Computed values

| Compound | Symmetry | Functional | Quadrupole coupling size (Cu) [MHz] | Highest NQR line (Cu) [MHz] |
|---|---|---|---|---|
| BaCuBi2 | Cmcm | r²SCAN+rVV10 | 7.23 | 3.69 |